First-principles data

[r²SCAN] Zn2CuPt [No. 139]: real part of the dielectric function at 633 nm = -13, imaginary part of the dielectric function at 633 nm = 9.8
[r²SCAN+rVV10] Sn2AuSb2 [No. 55]: real part of the dielectric function at 633 nm = -19, imaginary part of the dielectric function at 633 nm = 29